According to HSE06, aluminum titanate [P-1] has a heat of formation of -3.15 eV per atom. In experiments on Al2TiO5 (Cmcm), the formation enthalpy is -2607 kJ/mol (298 K).
According to r2SCAN, YSc2GeC [P4/mmm] (remark: metallic, and in good metals electrons carry most of the heat) has a Pugh's ductility index (B/G) of 1.28, a speed of sound (longitudinal) of 6.73 km/s, a transverse acoustic velocity of 4.17 km/s, a mean acoustic wave velocity of 4.59 km/s, a T_Debye of 512 K and a κ_min of 1.2 W/m·K.
At the r2SCAN level, LuPtAs [P63/mmc] shows an incompressibility of 128 GPa.
According to r2SCAN+rVV10 with HSE06 band edges, the Ti(0001)/AlP(111)A contact (remark: this method failed a lab check: a barrier's change between two metals on one substrate) has a φBn of 0.53 eV and a φBp of 1.74 eV.